Calculated properties

According to a learned potential, harmonic, at constant volume, without any electrons' part, on a structure that the potential relaxed and DFT didn't, Al3Zr5 [P-3m1, trigonal] has a harmonic heat capacity at 298 K by a learned potential of 184.8 J/(mol K).